DFT results

Sn₂Ge₂SSe₃ (space group R3m) was studied in MACE-MPA-0 (machine-learned potential), where its softest optical mode frequency at q = 0 (negative if unstable) equals 40.99 1/cm.
A (110)-oriented slab of Ag₄NiSc₅ (≈9-Å-thick layer with the outermost Ag substituted by Au, indices in the ordered crystal's lattice basis) was studied in PBEsol, where its electron work function equals 3.5 eV.
ZnAu₄Mg₂Sc (space group R3̄m) was studied in r2SCAN, where its absolute value of eQV_zz/h at the magnesium nucleus equals 2.32 MHz, its highest nuclear quadrupole resonance frequency of magnesium equals 0.696 MHz, its EFG V_zz (Zn) equals -0.33 ×10²¹ V/m², its asymmetry parameter η of the Zn EFG tensor equals 0.00, its absolute value of eQV_zz/h at the zinc nucleus equals 0.981 MHz and its highest nuclear quadrupole resonance frequency of zinc equals 0.294 MHz.
The V_{Ga} (q = 0) defect (site 1 of 6) in Ga₆InP₂As₅ (space group Cm) (28-atom cell, chemical potentials of the pure elements) was studied in r2SCAN, where its defect formation energy equals 3.9 eV.